First-principles data

Task: estimate the r2SCAN+rVV10 result for ordered Y2Te0.5Se2.5 [#12].
Answer: vibrational Helmholtz energy A_vib at 50 K 24 meV per atom, vibrational Helmholtz energy A_vib at 100 K 18 meV per atom, vibrational Helmholtz energy A_vib at 200 K -6 meV per atom, vibrational Helmholtz energy A_vib at 298 K -41 meV per atom, vibrational Helmholtz energy A_vib at 600 K -194 meV per atom and vibrational Helmholtz energy A_vib at 1000 K -456 meV per atom

Q: What does DFT-r2SCAN give for Lu5Pb3Ge [#36]?
A: The density ρ is 10.97 g cm⁻³, the E_coh is 4.44 eV/atom and the electronic density of states at the Fermi level N(EF) is 0.327 per eV per atom.

Task: estimate the HSE06 + SOC result for holes in HfNiSi [#62].
Answer: Seebeck coefficient at 900 K and a carrier concentration of 1e+18 cm⁻³ -36 μV K⁻¹, Seebeck coefficient at 900 K and a carrier concentration of 1e+19 cm⁻³ -35 μV K⁻¹, Seebeck coefficient at 900 K and a carrier concentration of 1e+20 cm⁻³ -23 μV K⁻¹ and Seebeck coefficient at 900 K and a carrier concentration of 1e+21 cm⁻³ 49 μV K⁻¹

Q: What does G₀W₀@r2SCAN, before the exciton give for Ti3Sn2O10 [Cmm2]?
A: The calculated Eg (G0W0, no excitonic correction) is 3.59 eV.

Q: What does DFT-r2SCAN give for La2SnO2 [#139]?
A: The wavelength of the reflectance dip is 580 nm and the reflectivity at the bottom of the spectral dip is 10 %.

Q: What does DFT-r2SCAN give for Ti6Mn3TlCd2 [#65]?
A: The lowest zone-centre optic mode frequency (negative when imaginary) is 78.37 cm-1.

Task: estimate the r2SCAN shifted to the HSE06 gap result for LuCuO2 [#166].
Answer: ordinary refractive index at 589 nm 2.24 and refractive index n in the crystallographic c direction at λ = 589 nm 2.05

Task: estimate the DFT-r2SCAN result for Zr2IrGa2 [P4/mbm].
Answer: PDOS(EF) of zirconium 4d orbitals per eV per atom of Zr 0.79, PDOS(EF) of iridium 5d orbitals per eV per atom of Ir 0.54, PDOS(EF) of gallium 4s orbitals per eV per atom of Ga 0.018 and PDOS(EF) of gallium 4p orbitals per eV per atom of Ga 0.16